{"formula": "YCuTe2", "sg": "P63mc", "xc": "r2SCAN meta-GGA", "volume of the conventional unit cell (8 atoms) [Å³]": 226.2}
{"formula": "MnFe3", "sg": "Pm-3n", "xc": "r2SCAN meta-GGA", "volume of the unit cell (Z = 2) [Å³]": 97.68}